Calculated properties

## CaHgSe<sub>2</sub> (#166)
AM05 results
remark: doubtful: the cell is unstable against strain in DFT
shear modulus (Hill average): 20.85 GPa
Young's modulus (Hill average): 56.19 GPa
elastic constant C11: 96.19 GPa
elastic constant C12: 46.86 GPa
elastic constant C13: 45.76 GPa
elastic constant C33: 84.08 GPa

## URhGa (#189)
PBEsol results
density: 12.80 g/cm³
mean distance to the nearest neighbour: 2.687 Å
lattice constant a: 6.732 Å
lattice constant c: 4.072 Å
mean distance from the Ga site to its 4 nearest neighbours: 2.608 Å
expt.: a = 7.006 Å (Fe2P type)

## Y<sub>2</sub>Zn<sub>2</sub>Cd (#127)
HSEsol results
theoretical band gap: 0.00 eV

## Ag<sub>3</sub>PSe<sub>4</sub> (#121), n-type carriers
HSE06+SOC results
Seebeck coefficient at 600 K (doping 1e+18 per cm³): -342 μV/K
Seebeck coefficient at 600 K (doping 1e+19 per cm³): -163 μV/K
Seebeck coefficient at 600 K (doping 1e+20 per cm³): -61 μV/K

## RbZnIF2 (Cmcm)
r²SCAN+rVV10 results
field gradient Vzz (F): -6.24 ×10²¹ V/m²
field gradient's asymmetry (F): 0.51

## C<sub>9</sub>H<sub>13</sub>ClNO<sub>2</sub>P (#2)
r²SCAN+rVV10 results
volume: 9.9 Å³ per atom

## AgCd2AlSe4 (I-42m)
HSE06 results
electronic permittivity: 5.94
refractive index: 2.44
birefringence: 0.031
reflectance below the gap: 0.175
electronic polarisability: 31.2 Å³ per formula unit

## Ba<sub>2</sub>Zn<sub>3</sub>As<sub>2</sub>O<sub>2</sub> (#139)
r2SCAN results
bulk over shear modulus: 1.60
longitudinal sound speed: 4.51 km/s
transverse sound speed: 2.63 km/s
mean sound speed: 2.92 km/s
Debye temperature: 325 K
minimum lattice thermal conductivity: 0.76 W/(m K)

## Mg<sub>3</sub>Si<sub>4</sub>O<sub>10</sub>(OH)<sub>2</sub> (#2)
the RPA on parting layers (on PBEsol's orbitals, with r²SCAN+rVV10's spacing and relaxation) results
exfoliation energy by the RPA: 7.1 meV/Å²

## Tl<sub>2</sub>LaNpSe<sub>4</sub> (#10)
r²SCAN+rVV10 results
magnetic moment: 0.00 μB per atom

## Ni<sub>0.254</sub>Al<sub>0.746</sub> (#225), random-alloy phase
r2SCAN results
mixing energy: -237.3 meV/atom
interaction parameter: -1.252 eV per shared site
net spin moment: 0.00 μB/atom
density: 4.20 g/cm³
volume above Vegard's law: -3.8 %

## Mg<sub>3</sub>Zn<sub>4</sub>O<sub>7</sub> (#160)
r²SCAN+D3(BJ) results
remark: doubtful: it includes the strain energy of another functional's geometry
formation energy: -2.16 eV per atom

## Na<sub>5</sub>Sc<sub>2</sub>Sb<sub>3</sub>Se<sub>10</sub> (#166), spin-restricted
r²SCAN+rVV10 results
volume: 24.2 Å³ per atom

## C9H6Br2Cl2N4O2 (P-1)
r²SCAN+rVV10 results
volume: 12.4 Å³ per atom

## WMn<sub>4</sub>Ru (#216)
r2SCAN results
states at the Fermi level per eV per atom of its element (W 5d): 0.58
states at the Fermi level per eV per atom of its element (Mn 3d): 0.77
states at the Fermi level per eV per atom of its element (Ru 4d): 0.75

## ZnNiAs<sub>2</sub>O<sub>7</sub> (#14)
r²SCAN+U results
formation energy: -1.47 eV per atom

## SiH<sub>2</sub> (#11)
r²SCAN+rVV10 results
vibrational free energy (50 K): 157 meV/atom
vibrational free energy (100 K): 155 meV/atom
vibrational free energy (200 K): 147 meV/atom
vibrational free energy (298 K): 135 meV/atom
vibrational free energy (600 K): 73 meV/atom
vibrational free energy (1000 K): -52 meV/atom

## Ag<sub>2</sub>AlSbTe<sub>4</sub> (#82)
r2SCAN results
powder d: 95.8 pm/V
largest d with pump and harmonic polarised alike: 131 pm/V
Miller ratio: 0.098 pm/V

## NaCuIn<sub>2</sub>S<sub>4</sub> (#82)
r2SCAN results
formation energy: -0.82 eV per atom

## ZnInPS (R3m), Al on Zn's site
HSE06 results
transition level above valence band (+1/0): 1.68 eV
transition level below conduction band (+1/0): 0.02 eV

## Ta<sub>3</sub>Nb<sub>3</sub>AsP<sub>5</sub> (#8), neutral Ta-site vacancy (VTa) (site 1 of 3), periodic cell with 36 atoms
LDA results
remark: doubtful
net spin moment of the cell: 0.354 μB
largest spin moment on one atom: 0.038 μB

## NbBr4 (C2/m), (20-1) surface, ending in 3 Br over Br
r²SCAN+rVV10 results
tensile surface stress averaged over directions: 0.0 N/m

## CsSb(PO4)2 (P-3), at 300 K
r2SCAN results
frequency below which heat is carried in 100 nm grains (50%): 79 cm-1
frequency below which heat is carried in 100 nm grains (90%): 273 cm-1

## Tm<sub>2</sub>Co<sub>7</sub>B<sub>3</sub> (#191)
r2SCAN results
mean Bader basin volume (Tm): 13.6 Å³
mean Bader basin volume (Co): 11.9 Å³
mean Bader basin volume (B): 8.2 Å³